DFT results

| Formula | Space group | Functional | Remark | Result |
|---|---|---|---|---|
| Fe5Zn2Si | Cmmm | HSE06 | not the ground state | net moment 10.62 μB/formula unit |
| Gd5Sn2Ge2 | Cmce | PBE+U | another spin order may be lower | magnetic moment 36.49 μB per formula unit |
| Rh3Co2 | I4/mmm | HSE06 | another spin order may be lower | total magnetic moment per formula unit 7.79 μB |
| HfTiZnN | Cmcm | r2SCAN | - | total spin moment per formula unit 0.00 μB |
| Sr2Ga2O5 | Pbca | r2SCANh | - | magnetic moment 0.00 μB/formula unit |
| Fe3Au2 | P4/mmm | SCAN+rVV10 | another spin order may be lower | total spin moment per formula unit 8.92 μB |
| Fe3Co2Pt7 | P-4m2 | PBE | another spin order may be lower | net magnetic moment 15.00 μB per formula unit |
| Ca9Ge2S8 | P21/m | r2SCAN | - | total spin moment 0.00 μB per formula unit |
| V6GeGa | Pm-3 | PBEsol | other calculations of this phase find no net moment | magnetic moment per formula unit 1.28 μB |
| CsLiMnTe2 | I-4m2 | r2SCAN+rVV10 | not the ground state | magnetic moment 5.0 μB per formula unit |
| Nb2CoAl | F-43m | PW91 | another spin order may be lower | total spin moment 1.87 μB/formula unit |
| SrMnGe2O6 | C2/c | r2SCAN+U | - | magnetic moment 0.00 μB/formula unit |
| Ti3Ni3Zn2Ga | Amm2 | r2SCAN | - | total spin moment 0.00 μB/formula unit |
| PbSc2Br8 | P2 | rev-vdW-DF2 | - | total magnetic moment 0.00 μB per formula unit |
| CaNb4Se8 | C2/m | r2SCAN | - | total spin moment 0.00 μB/formula unit |
| NiCrTiS4 | Imma | r2SCAN | - | magnetic moment 1.99 μB/formula unit |
| Fe2Co3Pd3 | P3m1 | HSE06 | another spin order may be lower | total magnetic moment per formula unit 13.37 μB |
| AgCu2AsS4 | I-42m | HSE06 | - | net magnetic moment 0.00 μB per formula unit |
| Ba2MnS3 | Pnma | r2SCAN+rVV10 | - | total spin moment per formula unit 0.00 μB |
| KCoF4 | Amm2 | r2SCAN | another spin order may be lower | total spin moment 1.33 μB/formula unit |
| Cs2TlBiBr6 | Fm-3m | r2SCAN+rVV10 | - | total spin moment 0.00 μB/formula unit |
| Na2Cu17 | P4/nmm | r2SCAN+rVV10 | - | total spin moment 0.00 μB per formula unit |
| Ti2FeCu9 | P4/mmm | HSE06 | doubtful: it relaxed to a cell whose proportions differ from the given one's by over 8%; another spin order may be lower | net magnetic moment 7.74 μB/formula unit |
| LiNbO3-type FeScO3 | R3c | r2SCAN | - | total magnetic moment 0.00 μB per formula unit |